Computed values

Within r2SCAN+U, Ni2HfGeO6 (R3) is found to have an effective density of states in the valence band at 300 K of 9e+20 per cm³, a splitting between the top valence band and the next same-spin band of 0.00 eV and a ΔE to VB top of opposite spin of 0.10 eV.